We ran hybrid DFT (HSE06) on Au substituting for Ag in Ag2HgSnSe2Te2 (C2) (1 in 8) (remark: doubtful: it includes the strain energy of another functional's geometry) and found that its substitutional energy is 0.47 eV.
When Si incorporated on the O sublattice (Si(O)) (next to 2 Sn) in lanthanum stannate pyrochlore (1 out of 28) is calculated with DFT (r2SCAN), the substitutional energy is 9.48 eV.
We ran hybrid DFT (HSE06) on Si substituting for Al (site 1 of 3) in PtCuAl6 (Pmmm) (1 in 24) and found that its substitutional energy is 0.51 eV.
We ran DFT (PBEsol) on Bi substituting for Hg in AgCuHgSiSe4 (I-4) (1 in 4) and found that its substitutional energy is 0.72 eV.
We ran MACE-MPA-0 (machine-learned potential) on Ta incorporated on the Ti sublattice (Ta(Ti)) in TiNiAl₅ (R3m) (1 out of 4) and found that its substitutional energy is 0.21 eV.
When Cd incorporated on the Bi sublattice (Cd(Bi)) in LaNiBi (P6₃/mmc) (1 out of 12) is calculated with PET-MAD-S 1.6 (machine-learned potential), the substitutional energy is 1.64 eV.
We ran r²SCAN+SOC on Zr incorporated on the Ti sublattice (Zr(Ti)) in Ti₂TaMn (P4/mmm) (1 out of 16) (remark: doubtful: it includes the strain energy of another functional's geometry) and found that its substitutional energy is 0.64 eV.
We ran SevenNet-l3i5 (machine-learned potential) on W incorporated on the Sn sublattice (W(Sn)) in rock-salt tin(II) telluride (Fm3̄m) (1 out of 16) and found that its substitutional energy is 2.41 eV.
We ran SOGGA11 on Hg substituting for Au in AuZnGe (F-43m) (1 in 8) (remark: doubtful: it includes the strain energy of another functional's geometry) and found that its substitutional energy is 0.81 eV.
When Si incorporated on the Ga sublattice (Si(Ga)) (site 1 of 2) in InGa₂AlAs₄ (Pmm2) (1 out of 8) is calculated with DFT (r2SCAN) (remark: doubtful), the substitutional energy is 1.67 eV.
When P incorporated on the Se sublattice (P(Se)) (site 3 of 5) in NbW₃Se₅Te₃ (P3m1) (1 out of 15) is calculated with rVV10, the substitutional energy is 0.93 eV.